{"compound": "Y3Ni5Si", "space_group": "Imma, orthorhombic", "method": "r2SCAN", "plasma frequency [eV]": 2.76, "rms Fermi velocity [×10⁵ m/s]": 2.83, "resistivity times mean free path [×10⁻¹⁶ Ω m²]": 19.8, "lowest plasma frequency [eV]": 2.27, "highest plasma frequency [eV]": 3.48, "resistivity times mean free path along best axis [×10⁻¹⁶ Ω m²]": 12.9}
{"compound": "Sc2IrPd", "space_group": "P4/mmm, tetragonal", "method": "r2SCAN", "plasma frequency [eV]": 5.27, "rms Fermi velocity [×10⁵ m/s]": 6.21, "resistivity times mean free path [×10⁻¹⁶ Ω m²]": 12.0, "lowest plasma frequency [eV]": 4.35, "highest plasma frequency [eV]": 6.74, "resistivity times mean free path along best axis [×10⁻¹⁶ Ω m²]": 8.13}
{"compound": "HfAu4", "space_group": "I4/m, tetragonal", "method": "r2SCAN", "plasma frequency [eV]": 3.73, "rms Fermi velocity [×10⁵ m/s]": 6.29, "resistivity times mean free path [×10⁻¹⁶ Ω m²]": 25.8, "lowest plasma frequency [eV]": 3.54, "highest plasma frequency [eV]": 4.08, "resistivity times mean free path along best axis [×10⁻¹⁶ Ω m²]": 21.1}
{"compound": "Ce2CoGe", "space_group": "P2_1/m, monoclinic", "method": "r2SCAN", "plasma frequency [eV]": 1.76, "rms Fermi velocity [×10⁵ m/s]": 1.58, "resistivity times mean free path [×10⁻¹⁶ Ω m²]": 27.9, "lowest plasma frequency [eV]": 1.60, "highest plasma frequency [eV]": 1.88, "resistivity times mean free path along best axis [×10⁻¹⁶ Ω m²]": 23.7}
{"compound": "Y3CSb", "space_group": "Cmcm", "method": "r2SCAN", "plasma frequency [eV]": 1.62, "rms Fermi velocity [×10⁵ m/s]": 1.89, "resistivity times mean free path [×10⁻¹⁶ Ω m²]": 38.8, "lowest plasma frequency [eV]": 1.10, "highest plasma frequency [eV]": 2.18, "resistivity times mean free path along best axis [×10⁻¹⁶ Ω m²]": 22.6}
{"compound": "Ba6As2ON", "space_group": "P2_1/c, monoclinic", "method": "r2SCAN+rVV10", "plasma frequency [eV]": 1.70, "rms Fermi velocity [×10⁵ m/s]": 2.80, "resistivity times mean free path [×10⁻¹⁶ Ω m²]": 49.9, "lowest plasma frequency [eV]": 1.41, "highest plasma frequency [eV]": 2.08, "resistivity times mean free path along best axis [×10⁻¹⁶ Ω m²]": 35.0}
{"compound": "La2MgPd2", "space_group": "P4/mbm", "method": "r2SCAN", "plasma frequency [eV]": 3.26, "rms Fermi velocity [×10⁵ m/s]": 3.93, "resistivity times mean free path [×10⁻¹⁶ Ω m²]": 19.3, "lowest plasma frequency [eV]": 3.15, "highest plasma frequency [eV]": 3.47, "resistivity times mean free path along best axis [×10⁻¹⁶ Ω m²]": 15.8}
{"compound": "La2Pt3AgAl4", "space_group": "P-4m2, tetragonal", "method": "r2SCAN", "plasma frequency [eV]": 4.23, "rms Fermi velocity [×10⁵ m/s]": 4.44, "resistivity times mean free path [×10⁻¹⁶ Ω m²]": 13.1, "lowest plasma frequency [eV]": 2.88, "highest plasma frequency [eV]": 4.76, "resistivity times mean free path along best axis [×10⁻¹⁶ Ω m²]": 10.3}
{"compound": "EuYbPd2Pb4", "space_group": "Amm2, orthorhombic", "method": "r2SCAN", "plasma frequency [eV]": 3.71, "rms Fermi velocity [×10⁵ m/s]": 5.10, "resistivity times mean free path [×10⁻¹⁶ Ω m²]": 19.3, "lowest plasma frequency [eV]": 3.37, "highest plasma frequency [eV]": 3.95, "resistivity times mean free path along best axis [×10⁻¹⁶ Ω m²]": 17.6}
{"compound": "V2Pd8Pt", "space_group": "C2/m, monoclinic", "method": "r2SCAN", "plasma frequency [eV]": 3.28, "rms Fermi velocity [×10⁵ m/s]": 2.79, "resistivity times mean free path [×10⁻¹⁶ Ω m²]": 15.0, "lowest plasma frequency [eV]": 2.91, "highest plasma frequency [eV]": 3.52, "resistivity times mean free path along best axis [×10⁻¹⁶ Ω m²]": 13.4}
{"compound": "Ba2Mg12Ag5", "space_group": "R-3m, rhombohedral", "method": "r2SCAN", "plasma frequency [eV]": 3.41, "rms Fermi velocity [×10⁵ m/s]": 4.75, "resistivity times mean free path [×10⁻¹⁶ Ω m²]": 22.6, "lowest plasma frequency [eV]": 3.08, "highest plasma frequency [eV]": 3.98, "resistivity times mean free path along best axis [×10⁻¹⁶ Ω m²]": 17.5}
{"compound": "Y2Cu4GeSi3", "space_group": "P-4m2, tetragonal", "method": "r2SCAN", "plasma frequency [eV]": 4.89, "rms Fermi velocity [×10⁵ m/s]": 6.65, "resistivity times mean free path [×10⁻¹⁶ Ω m²]": 14.4, "lowest plasma frequency [eV]": 4.50, "highest plasma frequency [eV]": 5.07, "resistivity times mean free path along best axis [×10⁻¹⁶ Ω m²]": 13.5}
{"compound": "SrMgZnAl2", "space_group": "Imm2, orthorhombic", "method": "r2SCAN", "plasma frequency [eV]": 5.13, "rms Fermi velocity [×10⁵ m/s]": 8.14, "resistivity times mean free path [×10⁻¹⁶ Ω m²]": 15.4, "lowest plasma frequency [eV]": 4.87, "highest plasma frequency [eV]": 5.59, "resistivity times mean free path along best axis [×10⁻¹⁶ Ω m²]": 13.8}
{"compound": "UIr2Si2", "space_group": "I4/mmm", "method": "r2SCAN", "plasma frequency [eV]": 2.52, "rms Fermi velocity [×10⁵ m/s]": 3.28, "resistivity times mean free path [×10⁻¹⁶ Ω m²]": 26.9, "lowest plasma frequency [eV]": 1.54, "highest plasma frequency [eV]": 2.89, "resistivity times mean free path along best axis [×10⁻¹⁶ Ω m²]": 20.9}
{"compound": "La2Zn7In", "space_group": "P-4m2, tetragonal", "method": "r2SCAN", "plasma frequency [eV]": 4.52, "rms Fermi velocity [×10⁵ m/s]": 5.25, "resistivity times mean free path [×10⁻¹⁶ Ω m²]": 13.8, "lowest plasma frequency [eV]": 3.70, "highest plasma frequency [eV]": 4.88, "resistivity times mean free path along best axis [×10⁻¹⁶ Ω m²]": 12.2}
{"compound": "La5Mg3", "space_group": "Cmmm, orthorhombic", "method": "r2SCAN", "plasma frequency [eV]": 2.58, "rms Fermi velocity [×10⁵ m/s]": 2.60, "resistivity times mean free path [×10⁻¹⁶ Ω m²]": 20.9, "lowest plasma frequency [eV]": 2.21, "highest plasma frequency [eV]": 2.77, "resistivity times mean free path along best axis [×10⁻¹⁶ Ω m²]": 18.6}